When CeCo₂Al₆ [Pmma] is calculated with r²SCAN, the net magnetic moment is 0.00 μB per formula unit.
We ran GGA-PBEsol on LiSc2O3 [P-3m1] and found that its net magnetic moment is 0.00 μB per formula unit.
We ran HSE on Na3CrH6 [C2/m] (remark: another spin order may be lower) and found that its net magnetic moment is 3.0 μB per formula unit.
When La₂YCuO₅ [P-6m2] is calculated with r²SCAN, the net magnetic moment is 0.00 μB per formula unit.
When UAs₂ [Pnma] is calculated with r2SCAN+SOC, the net magnetic moment is 1.88 μB per formula unit.
We ran r²SCAN on Ag₃(SO₄)₄ [P-1] and found that its net magnetic moment is 0.00 μB per formula unit.
We ran r2SCAN+rVV10 on CsBiS₂ [R-3m] and found that its net magnetic moment is 0.00 μB per formula unit.
When In₂GeTe [I-42d] is calculated with r2SCAN+rVV10, the net magnetic moment is 0.00 μB per formula unit.